crystal, symmetry, functional, result, measured
TiNb5Sn2, P-4m2, r2SCAN meta-GGA, energy above hull (E_hull) 23 meV per atom; cohesive energy per atom 5.66 eV/atom; density of states at the Fermi level 1.31 per eV per atom; bare linear specific-heat coefficient γb 24.64 mJ/(mol K²); mass density 8.39 g/cc; formation energy per atom including spin-orbit coupling -0.237 eV/atom, -
Ba4InBi, #15, r2SCAN meta-GGA, energy above hull (E_hull) 58 meV per atom; cohesive energy per atom 2.82 eV/atom; density of states at the Fermi level 0.39 per eV per atom; bare linear specific-heat coefficient γb 5.52 mJ/(mol K²); mass density 4.93 g/cc; formation energy per atom including spin-orbit coupling -0.674 eV/atom, -
TiMnRh2, Fm-3m, r2SCAN meta-GGA, energy above hull (E_hull) 0.0 meV per atom; cohesive energy per atom 5.46 eV/atom; density of states at the Fermi level 0.29 per eV per atom; bare linear specific-heat coefficient γb 2.72 mJ/(mol K²); mass density 8.94 g/cc, -
Zr2CoSi, #38, r2SCAN meta-GGA, energy above hull (E_hull) 72 meV per atom; cohesive energy per atom 5.82 eV/atom; density of states at the Fermi level 0.68 per eV per atom; bare linear specific-heat coefficient γb 6.36 mJ/(mol K²); mass density 6.39 g/cc, -
W5NiIr6, Immm, r2SCAN meta-GGA, energy above hull (E_hull) 71 meV per atom; cohesive energy per atom 7.50 eV/atom; density of states at the Fermi level 0.53 per eV per atom; bare linear specific-heat coefficient γb 14.9 mJ/(mol K²); mass density 20.3 g/cc; formation energy per atom including spin-orbit coupling -0.226 eV/atom, -
Co3B, #63, r2SCAN meta-GGA, energy above hull (E_hull) 44 meV per atom; cohesive energy per atom 5.19 eV/atom; density of states at the Fermi level 0.80 per eV per atom; bare linear specific-heat coefficient γb 7.48 mJ/(mol K²); mass density 8.48 g/cc, "Co3B (Pnma): Sommerfeld coefficient = 21.148 mJ/(mol K²); Co3B (orthorhombic, Pnma): density = 8.13 g/cm³ (theoretical density)"
BiNpTe, P4/nmm, r2SCAN+rVV10, energy above hull (E_hull) 0.0 meV per atom; cohesive energy per atom 4.35 eV/atom; bare linear specific-heat coefficient γb 0.54 mJ/(mol K²); mass density 10.37 g/cc; formation energy per atom including spin-orbit coupling -0.947 eV/atom, -
CaLaAu2, #38, r2SCAN meta-GGA, energy above hull (E_hull) 10 meV per atom; cohesive energy per atom 4.09 eV/atom; density of states at the Fermi level 0.72 per eV per atom; bare linear specific-heat coefficient γb 6.76 mJ/(mol K²); mass density 8.98 g/cc; formation energy per atom including spin-orbit coupling -0.894 eV/atom, -